* BiBO3 [R3m]: r²SCAN+SOC valence spin splitting 0.00 meV, conduction spin splitting 25 meV, conduction spin splitting coefficient α 0.53 eV Å
* C10H7F3N2O2S [P-1]: r²SCAN+SOC valence spin splitting 0.00 meV, valence spin splitting coefficient α 0.00 eV Å, conduction spin splitting 0.00 meV, conduction spin splitting coefficient α 0.00 eV Å
* ThTi2O6 [C2/m]: r²SCAN+SOC valence spin splitting 0.00 meV, valence spin splitting coefficient α 0.00 eV Å, conduction spin splitting 0.00 meV, conduction spin splitting coefficient α 0.00 eV Å
* Cs3SbS4·H2O [P21/c]: r²SCAN+SOC valence spin splitting 0.00 meV, valence spin splitting coefficient α 0.00 eV Å, conduction spin splitting 0.00 meV, conduction spin splitting coefficient α 0.00 eV Å
* LiAcZr2N4 [Cmcm]: r²SCAN+SOC valence spin splitting 0.00 meV, valence spin splitting coefficient α 0.00 eV Å, conduction spin splitting 0.00 meV, conduction spin splitting coefficient α 0.00 eV Å
* SrYAgBr6 [P-31c]: r²SCAN+SOC valence spin splitting 0.00 meV, valence spin splitting coefficient α 0.00 eV Å, conduction spin splitting 0.00 meV, conduction spin splitting coefficient α 0.00 eV Å
* AuI7 [P-1]: r²SCAN+SOC valence spin splitting 0.00 meV, valence spin splitting coefficient α 0.00 eV Å, conduction spin splitting 0.00 meV, conduction spin splitting coefficient α 0.00 eV Å
* PdSO3 [C2/m]: r²SCAN+SOC valence spin splitting 0.00 meV, valence spin splitting coefficient α 0.00 eV Å, conduction spin splitting 0.00 meV, conduction spin splitting coefficient α 0.00 eV Å
* Rb2CeAs2O6 [P-3m1]: r²SCAN+SOC valence spin splitting 0.00 meV, valence spin splitting coefficient α 0.00 eV Å, conduction spin splitting 0.00 meV, conduction spin splitting coefficient α 0.00 eV Å
* SnSb4Se7 [P-3m1]: r²SCAN+SOC valence spin splitting 0.00 meV, valence spin splitting coefficient α 0.00 eV Å, conduction spin splitting 0.00 meV, conduction spin splitting coefficient α 0.00 eV Å
* CuBr [P63/mmc]: r²SCAN+SOC valence spin splitting 0.00 meV, valence spin splitting coefficient α 0.00 eV Å, conduction spin splitting 0.00 meV, conduction spin splitting coefficient α 0.00 eV Å
* FrK2Ag3P2 [R-3m]: r²SCAN+SOC valence spin splitting 0.00 meV, valence spin splitting coefficient α 0.00 eV Å, conduction spin splitting 0.00 meV, conduction spin splitting coefficient α 0.00 eV Å
* Ba2ZnF6 [Cmce]: r²SCAN+SOC valence spin splitting 0.00 meV, valence spin splitting coefficient α 0.00 eV Å, conduction spin splitting 0.00 meV, conduction spin splitting coefficient α 0.00 eV Å
* RaCa2As2 [P-3m1]: r²SCAN+SOC valence spin splitting 0.00 meV, valence spin splitting coefficient α 0.00 eV Å, conduction spin splitting 0.00 meV, conduction spin splitting coefficient α 0.00 eV Å
* CsRb2CdH5 [I4/mcm]: r²SCAN+SOC valence spin splitting 0.00 meV, valence spin splitting coefficient α 0.00 eV Å, conduction spin splitting 0.00 meV, conduction spin splitting coefficient α 0.00 eV Å
* RaSbO2I [Cmcm]: r²SCAN+SOC valence spin splitting 0.00 meV, valence spin splitting coefficient α 0.00 eV Å, conduction spin splitting 0.00 meV, conduction spin splitting coefficient α 0.00 eV Å
* Ca3MgO4 [Cmmm]: r²SCAN+SOC valence spin splitting 0.00 meV, valence spin splitting coefficient α 0.00 eV Å, conduction spin splitting 0.00 meV, conduction spin splitting coefficient α 0.00 eV Å
* BaY2S4 [Cmcm]: r²SCAN+SOC valence spin splitting 0.00 meV, valence spin splitting coefficient α 0.00 eV Å, conduction spin splitting 0.00 meV, conduction spin splitting coefficient α 0.00 eV Å
* PaON [F-43m]: r²SCAN+SOC valence spin splitting 290 meV, conduction spin splitting 0.00 meV
* C16H16N2O4Se [C2/c]: r²SCAN+SOC valence spin splitting 0.00 meV, valence spin splitting coefficient α 0.00 eV Å, conduction spin splitting 0.00 meV, conduction spin splitting coefficient α 0.00 eV Å
* Cs2KBr3 [P-3m1]: r²SCAN+SOC valence spin splitting 0.00 meV, valence spin splitting coefficient α 0.00 eV Å, conduction spin splitting 0.00 meV, conduction spin splitting coefficient α 0.00 eV Å
* Ti2NiPtGe2 [Pm]: r²SCAN+SOC valence spin splitting 0.00 meV, conduction spin splitting 8 meV, conduction spin splitting coefficient α 0.13 eV Å
* AgScCl4 [C2/m]: r²SCAN+SOC valence spin splitting 0.00 meV, valence spin splitting coefficient α 0.00 eV Å, conduction spin splitting 0.00 meV, conduction spin splitting coefficient α 0.00 eV Å
* C8H7Cl2N3S [P-1]: r²SCAN+SOC valence spin splitting 0.00 meV, valence spin splitting coefficient α 0.00 eV Å, conduction spin splitting 0.00 meV, conduction spin splitting coefficient α 0.00 eV Å